Crystal  Symmetry  Case  Functional  Remark  Result
Na₂Ag₂Br₅  Ima2, no. 46  -  r2SCAN+rVV10  -  volume per atom 28.0 Å^3/atom
Ba₃MgSi₂O₈  P-3, no. 147  -  r2SCAN  -  ∂Eg/∂p 31.3 meV/GPa; calculated V(dE_g/dV) -3.15 eV; calculated direct-gap volume deformation potential aV -3.04 eV; bulk modulus 101 GPa
LaAlSn  I4₁md, no. 109  119Sn Mössbauer parameters  r2SCAN  -  isomer shift (IS) at the Sn site relative to CaSnO₃ or SnO₂ 1.64 mm/s; quadrupolar splitting for Sn 0.45 mm/s; EFG Vzz (Sn) -5.35 ×10²¹ V/m²; quadrupole asymmetry parameter for tin 0.16
Hf₂IrAl₃  R-3m, no. 166  -  SCAN  -  formation energy from the elements -0.82 eV/atom
MoN2  P-6m2  -  r2SCAN + spin-orbit coupling  The undoped crystal's own electrons and holes change the coefficient by 10 μV/K or more up to 10¹⁸ per cm³ at 900 K, and the second set's often at heavier doping and lower temperature too. Those values hang on the gap, and on giving electrons and holes the same relaxation time. r2SCAN usually makes a gap too narrow. HSE06 gives these bands a gap of 1.17 eV  undoped Seebeck coefficient at 600 K 193 μV/K; undoped Seebeck coefficient at 900 K 141 μV/K
Ca₃YZn₄  P4/mmm, no. 123  -  r2SCAN  -  volume-normalised absorption cross-section of a small spherical particle in water over 400–700 nm 26 μm²/μm³; volume-normalised absorption cross-section of a small spherical particle in water over 700–1350 nm 7.9 μm²/μm³
VRhPt  Cmcm, no. 63  -  r2SCAN  -  stiffness matrix element C11 442 GPa; stiffness matrix element C12 182 GPa; stiffness matrix element C13 176 GPa; stiffness matrix element C22 443 GPa; stiffness matrix element C23 189 GPa; stiffness matrix element C33 434 GPa
orthorhombic perovskite barium metaplumbate  -  -  r2SCAN + spin-orbit coupling  The undoped crystal's own electrons and holes change the coefficient by 10 μV/K or more up to 10¹⁸ per cm³ at 300 K, up to 10²⁰ at 600 K and up to 10²⁰ at 900 K, and the second set's often at heavier doping and lower temperature too. Those values, of which some even have their sign reversed, hang on the gap, and on giving electrons and holes the same relaxation time. r2SCAN usually makes a gap too narrow. HSE06 gives these bands a gap of 0.49 eV  a-axis electrical conductivity per relaxation time σ/τ of the undoped material at 300 K 0.023 ×10¹⁸ per Ω m s; a-axis electrical conductivity per relaxation time σ/τ of the undoped material at 600 K 0.78 ×10¹⁸ per Ω m s; a-axis electrical conductivity per relaxation time σ/τ of the undoped material at 900 K 3.2 ×10¹⁸ per Ω m s; intrinsic electrical conductivity in the b direction divided by the relaxation time at 300 K 0.0086 ×10¹⁸ per Ω m s; intrinsic electrical conductivity in the b direction divided by the relaxation time at 600 K 0.44 ×10¹⁸ per Ω m s; intrinsic electrical conductivity in the b direction divided by the relaxation time at 900 K 2.1 ×10¹⁸ per Ω m s